{"formula": "RbSmO₂", "sg": "R-3m, rhombohedral", "case": "interstitial O (Oᵢ), in the growth environment that most promotes this defect", "xc": "r²SCAN with HSE06 band edges", "formation energy with Fermi level at valence band top (charge 0) [eV]": 1.70, "formation energy with Fermi level at valence band top (charge -1) [eV]": 5.03, "formation energy with Fermi level at valence band top (charge -2) [eV]": 8.06}
{"formula": "Sc2Pt9Ge", "sg": "P4/mmm", "xc": "r²SCAN", "plasma frequency [eV]": 3.45, "rms Fermi velocity [×10⁵ m/s]": 3.57, "resistivity times mean free path [×10⁻¹⁶ Ω m²]": 15.8, "lowest plasma frequency [eV]": 3.27, "highest plasma frequency [eV]": 3.54, "resistivity times mean free path along best axis [×10⁻¹⁶ Ω m²]": 14.5}